First-principles data

Q: What does r²SCAN give for Zr$_5$Al$_2$C$_3$ (zirconium aluminum carbide) in R$\bar{3}$m, rhombohedral?
A: The line resistivity at 8 nm linewidth and 300 K (square cross-section, r2SCAN with any spin-orbit coupling correction) is 32.2 μΩ·cm, the electron transport relaxation time τ$_{tr}$ at room temperature (Drude model, r2SCAN, incl. any SOC correction) is 13.1 fs, the ρ$_{ph}$(77 K) from Ziman's formula (r2SCAN, with any SOC correction) is 4.66 μΩ·cm, the plasma frequency ω$_p$ (r²SCAN, with any spin-orbit correction) is 3.53 eV, the r2SCAN phonon-limited temperature coefficient of resistivity α at room temperature with any correction for spin-orbit coupling is 0.381 % per K and the ratio of the resistivity along the least conductive direction to that along the most conductive is 7.52.

Task: estimate the r²SCAN result for La$_3$AlBr$_3$ (lanthanum aluminum bromide) in Pm$\bar{3}$m, cubic.
Answer: line resistivity at 8 nm linewidth and 300 K (square cross-section, r2SCAN with any spin-orbit coupling correction) 87.5 μΩ·cm, electron transport relaxation time τ$_{tr}$ at room temperature (Drude model, r2SCAN, incl. any SOC correction) 27.7 fs, electron-phonon resistivity at 77 K in the Ziman approximation 5.42 μΩ·cm, plasma frequency ω$_p$ (r²SCAN, with any spin-orbit correction) 2.37 eV, r2SCAN phonon-limited temperature coefficient of resistivity α at room temperature with any correction for spin-orbit coupling 0.359 % per K and resistivity anisotropy ρ$_{max}$/ρ$_{min}$ (r2SCAN, with any spin-orbit correction) 1.00

Q: What does r²SCAN give for Ti$_2$CN in R$\bar{3}$m, rhombohedral (spin-orbit: if heavy)?
A: The line resistivity at 8 nm linewidth and 300 K (square cross-section, r2SCAN with any spin-orbit coupling correction) is 24.2 μΩ·cm.

Q: What does r²SCAN give for PdAlO$_2$ (palladium aluminum oxide) in R$\bar{3}$m, rhombohedral (spin-orbit: if heavy)?
A: The line resistivity at 8 nm linewidth and 300 K (square cross-section, r2SCAN with any spin-orbit coupling correction) is 10.8 μΩ·cm.

Task: estimate the r²SCAN result for CaGaGe (calcium gallium germanide) in P6$_3$/mmc, hexagonal.
Answer: line resistivity at 8 nm linewidth and 300 K (square cross-section, r2SCAN with any spin-orbit coupling correction) 95.8 μΩ·cm, electron transport relaxation time τ$_{tr}$ at room temperature (Drude model, r2SCAN, incl. any SOC correction) 9.0 fs, ρ$_{ph}$(77 K) from Ziman's formula (r2SCAN, with any SOC correction) 21.43 μΩ·cm, plasma frequency ω$_p$ (r²SCAN, with any spin-orbit correction) 2.24 eV, r2SCAN phonon-limited temperature coefficient of resistivity α at room temperature with any correction for spin-orbit coupling 0.349 % per K and ratio of the resistivity along the least conductive direction to that along the most conductive 1.91

Q: What does r²SCAN give for Sc$_2$MgO (scandium magnesium oxide) in R$\bar{3}$m, rhombohedral?
A: The line resistivity at 8 nm linewidth and 300 K (square cross-section, r2SCAN with any spin-orbit coupling correction) is 66.3 μΩ·cm, the electron transport relaxation time τ$_{tr}$ at room temperature (Drude model, r2SCAN, incl. any SOC correction) is 10.3 fs, the ρ$_{ph}$(77 K) from Ziman's formula (r2SCAN, with any SOC correction) is 4.56 μΩ·cm, the plasma frequency ω$_p$ (r²SCAN, with any spin-orbit correction) is 3.09 eV, the r2SCAN phonon-limited temperature coefficient of resistivity α at room temperature with any correction for spin-orbit coupling is 0.406 % per K and the ratio of the resistivity along the least conductive direction to that along the most conductive is 1.29.